First-principles data

Compound	Symmetry	Functional	Remark	Result
Ni6RuGa	Fmmm, orthorhombic	DFT-r2SCAN	-	magnetic moment 4.60 μB/formula unit
K2NiF4-type Sr2MnO4	-	DFT (LDA)	not the ground state	total magnetic moment per formula unit 3.00 μB
BaPbMn2O6	P63/mmc, hexagonal	DFT-r2SCAN	-	magnetic moment 0.00 μB per formula unit
Sr2BiFeSb2O12	P312	DFT-r2SCAN	-	total spin moment 0.00 μB per formula unit
FeAg3	Pm-3m, cubic	r²SCAN+rVV10	not the ground state	magnetic moment 3.10 μB/formula unit
Ti3Nb3Sn2	R32, rhombohedral	DFT-PBE	-	magnetic moment 0.42 μB/formula unit
α-Ti2O3	-	BEEF-vdW	-	net moment per formula unit 0.00 μB
Mn2Nb9S6	P-62m, hexagonal	r²SCAN+rVV10	-	magnetic moment 0.00 μB/formula unit
Cd2InAsS2	Pmn21	DFT-HSE06	-	total spin moment 0.00 μB/formula unit
K3CeY2Se6	C2/m, monoclinic	r²SCAN+rVV10	-	magnetic moment 1.00 μB per formula unit
MnPd4Cu3Ni	Fmm2, orthorhombic	DFT-r2SCAN	another spin order may be lower	net moment per formula unit 5.43 μB
Ti2Pd2Sn	R-3m, rhombohedral	MS0	-	net moment per formula unit 2.12 μB
Sr2AgO2I	R-3m, rhombohedral	r²SCAN+rVV10	-	total magnetic moment per formula unit 0.00 μB
Ag2BiBrClF3	P-1, triclinic	DFT-HSE06	-	net magnetic moment 0.00 μB/formula unit
Ba5(BO3)2Te2	P-6m2, hexagonal	DFT-PBE	-	magnetic moment 0.00 μB per formula unit
GaSiSe3	P-31m, trigonal	r²SCAN+rVV10	-	total spin moment per formula unit 0.00 μB
NaWO2N	C2/c, monoclinic	r²SCAN+rVV10	-	magnetic moment 0.00 μB per formula unit
Fe2Ir3PdNi2	Pmm2, orthorhombic	WC	not the ground state	magnetic moment 7.41 μB per formula unit
KGe3P3	Pnma, orthorhombic	r²SCAN+rVV10	-	magnetic moment 0.00 μB/formula unit
Ca2MnPCl3	P3m1	DFT-r2SCAN	-	magnetic moment 0.00 μB/formula unit
HfZrZn2	Fm-3m, cubic	DFT-r2SCAN	-	total spin moment per formula unit 0.00 μB
Cs2CuCl2F4	I4/mmm	DFT-r2SCAN	-	total magnetic moment 0.00 μB per formula unit
TlCuCdS2	I-4m2	DFT-r2SCAN	-	net moment 0.00 μB/formula unit
Si2I5	P-1, triclinic	r²SCAN+D4	-	net magnetic moment 0.00 μB/formula unit